{"compound": "Ca-Mg-Bi compound CaMg2Bi2", "space_group": "P-3m1", "system": "Ca vacancy", "method": "r2SCAN+rVV10 with HSE06 band edges", "transition level above valence band (0/-1) [eV]": 0.01, "transition level below conduction band (0/-1) [eV]": 1.10, "transition level above valence band (-1/-2) [eV]": 0.06, "transition level below conduction band (-1/-2) [eV]": 1.06}
{"compound": "titanium cobalt boride (TiCoB)", "space_group": "P-62m", "method": "r2SCAN", "remark": "metallic, and in good metals electrons carry most of the heat", "bulk over shear modulus": 1.40, "longitudinal sound speed [km/s]": 8.73, "transverse sound speed [km/s]": 5.28, "mean sound speed [km/s]": 5.84, "Debye temperature [K]": 804, "minimum lattice thermal conductivity [W/(m K)]": 2.3}
{"compound": "Ca3Ni4B4N3", "space_group": "I4/mmm", "method": "r2SCAN", "unscreened plasma energy of free electrons [eV]": 3.47, "least unscreened plasma energy over polarisations [eV]": 1.51, "lowest plasmon [eV]": 13.26, "sunlight absorbed by an opaque piece [%]": 52, "daylight through a 10 nm film [%]": 34, "width of hyperbolic range [eV]": 0.20}
{"compound": "Fm-3m Ag(110) on Cc Cu2GeSe3(010)", "method": "r2SCAN+rVV10 with HSE06 band edges", "remark": "this method failed a lab check: a barrier's change between two metals on one substrate", "electron barrier [eV]": 0.0335, "hole barrier [eV]": 0.450}
{"compound": "vanadyl difluoride", "space_group": "Cc", "method": "r2SCAN+U", "net magnetic moment [μB per atom]": 0.0}
{"compound": "Mg-Zr-Ru compound MgZr4Ru5", "space_group": "P4/mmm", "method": "r2SCAN", "volume [Å³ per atom]": 17}
{"compound": "Cu5Al", "space_group": "Amm2", "method": "r2SCAN", "absorption of a small sphere in water (400 to 700 nm) [μm²/μm³]": 21, "absorption of a small sphere in water (700 to 1350 nm) [μm²/μm³]": 2.2}
{"compound": "aluminum molybdenum nitride (Al35MoN36)", "space_group": "P3m1", "method": "HSEsol", "volume [Å³ per atom]": 10}
{"compound": "calcium nickel gallium phosphide (Ca2Ni4GaP3)", "space_group": "P-4m2", "method": "r2SCAN", "states at the Fermi level [per eV per atom]": 0.57}
{"compound": "NbCuNi6", "space_group": "Cmmm", "system": "at 4 GPa", "method": "r2SCAN", "lattice constant a [Å]": 5.068, "lattice constant b [Å]": 6.964, "lattice constant c [Å]": 5.073, "density [g/cm³]": 9.435, "mean distance to the nearest neighbour [Å]": 2.474, "shortest distance from Cu to its first shell of neighbours [Å]": 2.477}
{"compound": "AcBrClF", "space_group": "R3m", "method": "r2SCAN+rVV10", "vibrational free energy (50 K) [meV/atom]": 28, "vibrational free energy (100 K) [meV/atom]": 22, "vibrational free energy (200 K) [meV/atom]": -1, "vibrational free energy (298 K) [meV/atom]": -35, "vibrational free energy (600 K) [meV/atom]": -182, "vibrational free energy (1000 K) [meV/atom]": -437}
{"compound": "NiB", "space_group": "P21/m", "measured": "NiB (CrB type, Cmcm): density 7.13 g/cm³", "method": "r2SCAN", "lattice constant a [Å]": 2.919, "lattice constant b [Å]": 2.962, "lattice constant c [Å]": 3.934, "density [g/cm³]": 7.308, "mean distance to the nearest neighbour [Å]": 1.934, "mean distance from Ni to its 7 nearest neighbours [Å]": 2.143}